Computed values

AlNaS<sub>2</sub> (Cc, no. 9) by r2SCAN+rVV10 → lowest optical vibration at Γ 35 cm⁻¹, highest vibration at Γ, with the longitudinal shift 531 cm⁻¹, mean frequency of the polar vibrations 42 cm⁻¹
As<sub>2</sub>Rh<sub>2</sub>Sr (P3<sub>2</sub>21, no. 154) by DFT (r2SCAN) → volume 21 Å³/atom
HgIn2Se4 (C2/m) by a calculation of effective masses (r2SCAN on HSE06+D3's structure, without spin-orbit coupling) → mean hole mass 0.59 mₑ, density-of-states mass of the electrons 0.10 mₑ, electron mass in the lightest direction 0.09 mₑ, electron mass in the heaviest direction 0.12 mₑ, electrons' distance to the next band at their edge 0.78 eV, density-of-states mass of the holes 1.75 mₑ
GeHg<sub>2</sub>Se<sub>4</sub> (Pmn2<sub>1</sub>, no. 31) by r2SCAN+rVV10 → net magnetic moment 0.0 μB/atom